Within AM05, cubic MgAl2Se4 [No. 227] is found to have a conventional cell volume (56 atoms) of 1242 Å³ and a volume per atom of 22.18 Å³. Within r²SCAN, hexagonal Ti35Sn [No. 187] is found to have a conventional cell volume of 626.0 Å³ and a number of atoms in the cell of 36. trigonal Pt2Ge3 [No. 164] was studied in GGA-PBEsol, where its conventional cell volume equals 87.87 Å³, its number of formula units Z equals 1 and its volume per atom equals 17.57 Å³. La6Co3In [P21/m] was studied in r²SCAN, where its conventional cell volume (20 atoms) equals 571.4 Å³.